Calculated properties

CaTi(SO<sub>4</sub>)<sub>3</sub> in R3c; r2SCAN; theoretical E<sub>gap</sub>: 2.82 eV
MgZrZn<sub>2</sub>(110) slab in P4/mmm, 10.9 Å thick; LDA; theoretical E<sub>gap</sub>: 0.00 eV
U<sub>4</sub>B<sub>3</sub>C<sub>5</sub> in Pmm2, +2.4% uniaxial strain parallel to [100]; r2SCAN; theoretical E<sub>gap</sub>: 0.00 eV
Rb<sub>2</sub>Ga<sub>2</sub>Se<sub>3</sub> in C2/m; HSE06; theoretical E<sub>gap</sub>: 2.01 eV
C<sub>14</sub>H<sub>14</sub>CdN<sub>4</sub>O<sub>4</sub> in Iba2; HSE06; theoretical E<sub>gap</sub>: 3.90 eV
α-BaSn(PO<sub>4</sub>)<sub>2</sub>; HSE06; theoretical E<sub>gap</sub>: 6.02 eV [measured: optical gap 3.65 eV (UV absorption edge, UV-Vis absorption)]
ordered PbSnSe<sub>0.5</sub>Te<sub>1.5</sub>(010) slab in C2/m, 4.4 Å thick; HISS; theoretical E<sub>gap</sub>: 1.53 eV
CsCeMo<sub>2</sub>O<sub>8</sub> in P-3m1; HSE06; theoretical E<sub>gap</sub>: 2.98 eV
HfAs2Se2 in R-3m; HSE06 (remark: without spin-orbit coupling); theoretical E<sub>gap</sub>: 0.08 eV
ordered Bi<sub>2</sub>Te<sub>2.5</sub>Se<sub>0.5</sub> in C2/m; HSE06; theoretical E<sub>gap</sub>: 0.06 eV
KSbO<sub>2</sub> in C2/c; HSE06; theoretical E<sub>gap</sub>: 2.93 eV
Dy2Al3Si2 in C2/m; r2SCAN (remark: 4f levels left out); theoretical E<sub>gap</sub>: 0.00 eV
BaErCuTe<sub>2</sub>Se in Cmcm; r²SCAN+rVV10 (remark: 4f levels left out); theoretical E<sub>gap</sub>: 0.79 eV
Rb<sub>4</sub>HCl<sub>3</sub> in Cmmm; HSE06; theoretical E<sub>gap</sub>: 4.69 eV
RbGdMo<sub>2</sub>O<sub>8</sub> in P-3m1; HSE06; theoretical E<sub>gap</sub>: 5.51 eV
LaScNiP<sub>2</sub>(10-10) slab in P6<sub>3</sub>mc, 3.5 Å thick; HSE06; theoretical E<sub>gap</sub>: 0.40 eV